First-principles data

| compound | space group | system | theory | remark | magnetic moment per atom [μB per atom] |
|---|---|---|---|---|---|
| Cs4La3NpS8 | R-3m | - | r2SCAN+rVV10 | - | 0.25 |
| La4 Li1 Ni1 O8 | Cmmm | - | r2SCAN+U | - | 0.00 |
| Sr2TcH6 | Fm-3m | - | r2SCAN meta-GGA | - | 0.11 |
| ordered K0.5Na0.5P3 | P1 | - | r2SCAN meta-GGA | - | 0.00 |
| Ni2Pd5Zn | I4/mmm | - | r2SCAN meta-GGA | - | 0.39 |
| Na2FePdO4 | P2/m | - | r2SCAN+U | - | 0.00 |
| C2H6TeSBr4 | P-1 | - | r2SCAN+rVV10 | - | 0.00 |
| Al12 Ba3 S20 | Pm | - | r2SCAN meta-GGA | - | 0.00 |
| Ba1 Co1 Ge1 | Cmme | - | r2SCAN+rVV10 | - | 0.00 |
| Fe2 In1 Si1 | P4/mmm | in the ferromagnetic phase | HISS | - | 1.07 |
| Ca1 Co1 O8 Te2 | Cmmm | - | r2SCAN+U | - | 0.00 |
| La2 Sr1 Te4 | I-42d | - | r2SCAN+rVV10 | - | 0.00 |
| B1 Co6 Ti2 | Fm-3m | (111) surface plane, 4.2 Å thick | r2SCAN meta-GGA | doubtful | 0.65 |
| ZrAl2Mn3 | P4/mmm | - | rMS-RPBEl | - | 1.50 |
| Fe2 Pt1 Rh1 | P4/mmm | - | r2SCAN meta-GGA | - | 0.00 |
| Ge1 O6 Se2 | P2_1/c | - | r2SCAN+D4 | - | 0.00 |